Calculated properties

Compound & Space group & Method & Result \\
\hline
orthorhombic VO[BO$_2$F(OH)] & P2$_1$2$_1$2$_1$, orthorhombic & r²SCAN+U+rVV10 & unit cell volume 299.5 Å³; number of formula units Z 4 \\
orthorhombic PbCuAsS$_3$ & Pmn2$_1$, orthorhombic & PBE0 & unit cell volume (Z = 4) 563.8 Å³ \\
rhombohedral In$_2$SeS & R3m, rhombohedral & PET-MAD-S 1.6+D3(BJ) (machine-learned potential) & unit cell volume (hexagonal axes) 332.1 Å³; number of formula units Z 3 \\
triclinic SiO$_2$ (silica) & P1, triclinic & MACE-MPA-0 (machine-learned potential) & unit cell volume (12 atoms) 210.5 Å³ \\
rock-salt TlBr & Fm-3m & LDA & unit cell volume 264.7 Å³; number of formula units Z 4 \\
GaZr4S8 & R-3m & r²SCAN+rVV10 & unit cell volume (hexagonal axes, Z = 3) 894.3 Å³; volume per atom 22.93 Å³ \\
In2GaAl3P6 & P31m & PET-MAD-S 1.6 (machine-learned potential) & unit cell volume 265.2 Å³; number of formula units Z 1; volume per atom 22.10 Å³ \\
Sr3Au4Ga4 & Immm & r2SCAN & unit cell volume 521.2 Å³; number of atoms in the cell 22; volume per atom 23.69 Å³ \\
tetragonal BaPtS$_2$ & P4/mbm, tetragonal & r²SCAN+rVV10 & unit cell volume (Z = 2) 182.8 Å³; volume per atom 22.85 Å³ \\
rhombohedral KScTe$_2$ & R3m, rhombohedral & PBEsol & unit cell volume (hexagonal axes, Z = 3) 377.4 Å³ \\
monoclinic Cs$_2$PbZn$_2$Se$_3$S & Cm, monoclinic & r²SCAN+rVV10 & unit cell volume 528.1 Å³; number of formula units Z 2; volume per atom 29.34 Å³ \\
rhombohedral MgCr$_2$TaO$_6$ & R3, rhombohedral & PBEsol & unit cell volume (hexagonal axes) 304.4 Å³; number of formula units Z 3 \\